Within DFT-r2SCAN, Li4RuO4 (C2/m) is found to have a theoretical density of 3.47 g cm⁻³, an energy relative to competing phases of 4 meV atom⁻¹ and a cohesive energy of 4.47 eV atom⁻¹.
Experimentally, unstrained BN (cubic, F-43m) has a density of 3.49 g/cm³ (polycrystal, compact pressed at 2440 C, no residual graphitic BN, water immersion). BN (F-43m, #216) (biaxial ε_∥ = +1%, (110) plane) was studied in DFT-PBEsol, where its theoretical density equals 3.449 g cm⁻³, its nearest-neighbor distance averaged over all atoms equals 1.566 Å, its smallest first-neighbour distance of boron equals 1.566 Å, its distance from B to its farthest first-shell neighbor equals 1.577 Å and its strain perpendicular to the (110) plane equals -0.218 %.
Within r²SCAN+rVV10, KCuS (potassium copper sulfide) (Pnma, #62) is found to have a theoretical density of 2.62 g cm⁻³, an energy relative to competing phases of 36 meV atom⁻¹ and a cohesive energy of 3.53 eV atom⁻¹.
Within DFT-r2SCAN, Y₃Co₂Ge₃ (yttrium cobalt germanide) (Cmcm, #63) is found to have a theoretical density of 6.54 g cm⁻³, an energy relative to competing phases of 11 meV atom⁻¹, a cohesive energy of 4.91 eV atom⁻¹ and a density of states at the Fermi level of 0.32 per eV per atom.
Cs₂Se₃ (cesium selenide) (Cmc2₁, #36) was studied in r²SCAN+rVV10, where its theoretical density equals 4.51 g cm⁻³, its energy relative to competing phases equals -35 meV atom⁻¹ and its cohesive energy equals 2.95 eV atom⁻¹.
PaIr₃B₂ (protactinium iridium boride) (C2/m, #12) was studied in DFT-r2SCAN, where its theoretical density equals 16.34 g cm⁻³, its energy relative to competing phases equals 324 meV atom⁻¹, its cohesive energy equals 7.04 eV atom⁻¹ and its density of states at the Fermi level equals 0.30 per eV per atom.
the Th-U-Os compound ThUOs₂ (R-3m, #166) was studied in DFT-PBE, where its theoretical density equals 15.77 g cm⁻³, its energy relative to competing phases equals 8 meV atom⁻¹, its cohesive energy equals 7.53 eV atom⁻¹ and its density of states at the Fermi level equals 0.66 per eV per atom.
KTi₂Sb₂H (P4/mmm, #123) was studied in r²SCAN+rVV10, where its theoretical density equals 4.61 g cm⁻³, its energy relative to competing phases equals 35 meV atom⁻¹, its cohesive energy equals 3.66 eV atom⁻¹ and its density of states at the Fermi level equals 0.34 per eV per atom.
NaAuTe (P21/m) was studied in r²SCAN+rVV10, where its theoretical density equals 6.78 g cm⁻³, its energy relative to competing phases equals 33 meV atom⁻¹ and its cohesive energy equals 3.03 eV atom⁻¹.
Within DFT-r2SCAN, BaSrHf2O6 (Imm2) is found to have a theoretical density of 7.95 g cm⁻³, an energy relative to competing phases of 13 meV atom⁻¹ and a cohesive energy of 7.00 eV atom⁻¹.
MnCrO₄ (manganese chromium oxide) (Cmmm, #65) was studied in r²SCAN+rVV10, where its theoretical density equals 5.11 g cm⁻³, its energy relative to competing phases equals 20 meV atom⁻¹, its cohesive energy equals 5.24 eV atom⁻¹ and its density of states at the Fermi level equals 0.14 per eV per atom.
In the lab, NaClO4(H2O) (rhombohedral) shows a density of 2.02 g/cm³. NaClO₄·H₂O (C2/c, #15) was studied in r²SCAN+rVV10, where its theoretical density equals 2.22 g cm⁻³, its energy relative to competing phases equals 37 meV atom⁻¹ and its cohesive energy equals 3.20 eV atom⁻¹.